Simulation summary

According to derived from AMSET without the carriers' screening of phonons (r²SCAN's bands fitted to HSE06's, with spin-orbit coupling), and from the phonons' Boltzmann equation (r²SCAN+rVV10), Tl2Cu2ZrTe4 [C222] has an n-type zT_max at 600 K with κ_lat extrapolated from 300 K of 1.049.

At the derived from AMSET without the carriers' screening of phonons (r²SCAN's bands fitted to HSE06's, with spin-orbit coupling), and from the phonons' Boltzmann equation (r²SCAN+rVV10) level, ZnAs [Pbca] shows an n-type zT_max at 600 K with κ_lat extrapolated from 300 K of 1.056.